Computed values

Calculations on monoclinic W₂TiCsO₈ (C2/m, #12) with HSE06 yield a maximum absolute local magnetic moment on Ti (atomic-sphere integration) of 0.68 μB.

Calculations on monoclinic Mn₂P₅O₁₆ (P2/c, #13) with HSE06 yield a maximum absolute local magnetic moment on Mn (atomic-sphere integration) of 3.03 μB.

With HSE06, we obtain for monoclinic MnFrHP₃O₁₀ (C2, #5) a maximum absolute local magnetic moment on Mn (atomic-sphere integration) of 3.35 μB.

With HSE06, we obtain for triclinic CuC₆H₈O₄·2H₂O (P1̄, #2) a maximum absolute local magnetic moment on Cu (atomic-sphere integration) of 0.76 μB.

With HSE06, we obtain for trigonal RuCoPbO₆ (P312, #149) a maximum absolute local magnetic moment on Ru (atomic-sphere integration) of 1.59 μB and a maximum absolute local magnetic moment on O (atomic-sphere integration) of 0.12 μB.

With HSE06, we obtain for tetragonal VRb₂Br₄ (I4/mmm, #139) a maximum absolute local magnetic moment on V (atomic-sphere integration) of 2.58 μB.

With HSE06, we obtain for trigonal Cr₂FeCsO₈ (P3̄, #147) a maximum absolute local magnetic moment on Fe (atomic-sphere integration) of 4.04 μB.

With HSE06, we obtain for Rh(Se2O5)(SeO4) (Cc) a maximum absolute local magnetic moment on Rh (atomic-sphere integration) of 0.54 μB and a maximum absolute local magnetic moment on O (atomic-sphere integration) of 0.11 μB.

With HSE06, we obtain for monoclinic ZnRb₃O₃ (C2/m, #12) a maximum absolute local magnetic moment on O (atomic-sphere integration) of 0.41 μB.

Calculations on rhombohedral TiScO₃ (R3̄, #148) with HSE06 yield a maximum absolute local magnetic moment on Ti (atomic-sphere integration) of 0.68 μB.

Calculations on Cs2Cu2PaS4 (C2/m) with HSE06 yield a maximum absolute local magnetic moment on Pa (atomic-sphere integration) of 0.91 μB.

Calculations on rhombohedral RuNb₃P₆O₂₄ (R3, #146) with HSE06 yield a maximum absolute local magnetic moment on Ru (atomic-sphere integration) of 0.66 μB.

Calculations on rhombohedral CoFe₃Cr₂P₆O₂₄ (R3, #146) with HSE06 yield a maximum absolute local magnetic moment on Fe (atomic-sphere integration) of 4.01 μB, a maximum absolute local magnetic moment on Co (atomic-sphere integration) of 3.10 μB, a maximum absolute local magnetic moment on Cr (atomic-sphere integration) of 2.54 μB and a maximum absolute local magnetic moment on O (atomic-sphere integration) of 0.11 μB.

Calculations on orthorhombic CoAg₂F₅ (Pbam, #55) with HSE06 yield a maximum absolute local magnetic moment on Co (atomic-sphere integration) of 2.91 μB, a maximum absolute local magnetic moment on Ag (atomic-sphere integration) of 0.21 μB and a maximum absolute local magnetic moment on F (atomic-sphere integration) of 0.15 μB.

With HSE06, we obtain for monoclinic Mo₂Dy₅O₁₂ (C2, #5) (remark: 4f moments left out) a maximum absolute local magnetic moment on Mo (atomic-sphere integration) of 0.51 μB.

With HSE06, we obtain for In2(O2)F6 (Fmmm) a maximum absolute local magnetic moment on O (atomic-sphere integration) of 0.56 μB.